Calculated properties

Within r2SCAN, orthorhombic cerium aluminum sulfide Ce3AlS6 (Cmc2_1, No. 36) is found to have a number of electrons in occupied 5d states per Ce atom of 1.7, a number of electrons in occupied 4f states per Ce atom of 1.2, a normalized first moment of the occupied Ce 4f projected density of states about the VBM of -0.39 eV, a number of electrons in occupied 3p states per Al atom of 1.6, a number of electrons in occupied 3p states per S atom of 4.7 and a normalized first moment of the occupied S 3p projected density of states about the VBM of -3.31 eV. Ni3Pt2 (I4/mmm) was studied in r2SCAN, where its average QTAIM charge of Ni equals 0.15 e and its average QTAIM charge of Pt equals -0.23 e.